DFT results

PET-OMat-S (machine-learned potential) gives triclinic CuV2O6 (#2) a volume of the conventional unit cell of 123.4 Å³ and a number of formula units Z of 1. r2SCAN+D3(BJ) gives orthorhombic Hf6TeSe3 (#38) a conventional cell volume of 443.0 Å³ and a number of formula units Z of 2. SevenNet-0 (machine-learned potential) gives cubic Rh2AgGe (#225) a unit cell volume (16 atoms) of 240.4 Å³ and a volume per atom of 15.02 Å³. r²SCAN predicts that monoclinic Y6PtS5 (#12) has a unit cell volume of 525.1 Å³, a number of atoms in the cell of 24 and a volume per atom of 21.88 Å³. HSE06+D3(BJ) predicts that trigonal WVS3Te (#156) has a unit cell volume of 107.9 Å³ and a number of formula units Z of 1. r²SCAN predicts that monoclinic CuScBiCrO6 (#8) has a cell volume (Z = 2) of 228.6 Å³ and a volume per atom of 11.43 Å³. HSE gives triclinic Al10Si15O44 (#1) a unit-cell volume of 1056 Å³, a number of atoms in the cell of 69 and a volume per atom of 15.31 Å³. vdW-DF2 predicts that MgWSe4 (P2/c) has a unit cell volume (12 atoms) of 311.3 Å³. GFN1-xTB (tight binding) gives orthorhombic ordered Ge0.25Si0.75 (#44) a unit cell volume of 361.0 Å³, a number of atoms in the cell of 16 and a volume per atom of 22.56 Å³. r2SCAN+rVV10 gives rhombohedral CaY3In4 (#166) a unit-cell volume (hexagonal axes, Z = 3) of 634.3 Å³. GGA-PBEsol gives CaCuAs (P4/nmm) a unit cell volume of 112.9 Å³ and a number of atoms in the cell of 6. GGA-PBEsol predicts that triclinic In6Te4SeS3 (#1) has a unit cell volume (14 atoms) of 367.9 Å³. r²SCAN predicts that rhombohedral SrMg2Ag2Ga2 (#166) has a cell volume (hexagonal axes, Z = 3) of 467.7 Å³ and a volume per atom of 22.27 Å³. MACE-MPA-0 (machine-learned potential) predicts that hexagonal HfLu (#187) has a unit cell volume (2 atoms) of 50.40 Å³. GGA-PBE gives lonsdaleite (C) (P63/mmc) a unit cell volume (4 atoms) of 22.77 Å³. r2SCAN+SOC predicts that SrGeF6 (Fm-3m) has a unit cell volume (Z = 4) of 595.0 Å³. BEEF-vdW gives Fe2P-type Pt2Ge a volume of the unit cell of 144.8 Å³, a number of atoms in the cell of 9 and a volume per atom of 16.09 Å³. bond-order (force field) gives tetragonal ordered CdSe0.5Te0.5 (#115) a volume of the conventional unit cell (4 atoms) of 122.5 Å³ and a volume per atom of 30.63 Å³. r²SCAN gives cubic K4AcNp3O12 (#229) a conventional cell volume (40 atoms) of 665.2 Å³. GGA-PBEsol gives orthorhombic ScZr2NbC4 (#74) a unit cell volume of 386.3 Å³ and a number of formula units Z of 4. r²SCAN predicts that tetragonal SnHgZn2S4 (#121) has a volume of the unit cell of 386.1 Å³, a number of atoms in the cell of 16 and a volume per atom of 24.13 Å³. GGA-PBEsol predicts that hexagonal NaCdSb (#194) has a volume of the conventional unit cell (Z = 2) of 165.6 Å³. r²SCAN predicts that monoclinic ZnBiSb (#12) has a cell volume of 371.4 Å³ and a number of formula units Z of 4. r²SCAN predicts that Pd3Au (I4/mmm) has a cell volume V (Z = 4) of 248.7 Å³.